| compound | symmetry | case | functional | remark | acceptor CTL w.r.t. VBM [eV] | depth of the defect's deepest level from the nearer band edge [eV] |
|---|---|---|---|---|---|---|
| Ge3Si13 | P1 | In on Ge's site | r2SCAN, against HSE06's band edges | - | 0.05 | 0.05 |
| BeZnSi2As4 | No. 82 | In dopant on a Si site | a hydrogen-like model (on r2SCAN's band mass) | a hydrogen-like estimate | 0.05 | 0.05 |